Simulation summary

Sr3PrRhO6 (R-3c, No. 167)
functional: DFT-r2SCAN
remark: 4f levels left out
energy above hull: 0.0 meV/atom
density: 6.17 g/cm³

Zn2HgSe2Te (Cm, No. 8), sheared by +1.5% between the [100] and [010] axes
functional: DFT-r2SCAN
energy relative to the unstrained cell: 0.351 meV/atom
shear stress: 0.309 GPa

ThRh4B4 (P42/nmc)
functional: DFT-r2SCAN
field gradient Vzz (Th): -19.0 ×10²¹ V/m²
field gradient's asymmetry (Th): 0.00
quadrupole coupling size (Th): 1427 MHz
highest NQR line (Th): 428 MHz
field gradient Vzz (Rh): -3.55 ×10²¹ V/m²
field gradient's asymmetry (Rh): 0.18

AgInGe2O6 (R3, No. 146)
functional: SevenNet-0 (machine-learned potential)
lowest optical phonon at the zone centre (negative if imaginary): 81.11 cm⁻¹